First-principles data

CsAsCl4 (P2_1, No. 4) was studied in diffusion Monte Carlo on cohesion (with LDA's fixed nodes), where its cohesive energy by diffusion Monte Carlo equals 2.80 eV per atom.

Within diffusion Monte Carlo on cohesion (with LDA's fixed nodes), CaF2 (Fm-3m, No. 225) is found to have a cohesive energy by diffusion Monte Carlo of 5.42 eV per atom. In experiments on it, the cohesive energy is 5.35 eV per atom.